Simulation summary

Compound	Symmetry	Functional	Magnetic moment [μB/formula unit]
Sr₂As	R3̄m, No. 166	r2SCAN meta-GGA	0.00